r²SCAN predicts that tetragonal Ba5Zn2Th2O11 (I4/mmm) has a total magnetic moment per formula unit of 0.00 μB. PBEsol+SOC predicts that tetragonal Zr2IrCo (P4/mmm) (remark: another spin order may be lower) has a total magnetic moment per formula unit of 1.19 μB. r2SCAN+U gives monoclinic Cs2MnAs2O6 (P21) a total magnetic moment per formula unit of 0.00 μB. r²SCAN gives tetragonal ThCo2Si2 (I4/mmm) a total magnetic moment per formula unit of 1.44 μB. LDA+U+SOC predicts that hexagonal CsDyS2 (P63/mmc) (remark: other calculations of this phase find no net moment) has a total magnetic moment per formula unit of 4.89 μB. LDA+U gives orthorhombic yttrium chromite (Pnma) (remark: not the ground state) a total magnetic moment per formula unit of 3.0 μB. r²SCAN gives EuFe4P12 (Im-3) a total magnetic moment per formula unit of 5.21 μB. HISS predicts that orthorhombic Co3Si (Cmcm) (remark: doubtful: the cells may be in different spin or electronic states, so their differences needn't come from the stated change) has a total magnetic moment per formula unit of 4.60 μB. r²SCAN gives BaCu9Al2 (I41/amd) a total magnetic moment per formula unit of 0.00 μB. r²SCAN predicts that monoclinic AgPbAuO2 (C2/c) has a total magnetic moment per formula unit of 0.00 μB. PBEsol predicts that KNbF6 (Fm-3m) has a total magnetic moment per formula unit of 0.00 μB. r²SCAN predicts that monoclinic ferric sulfide (C2/m) has a total magnetic moment per formula unit of 0.00 μB.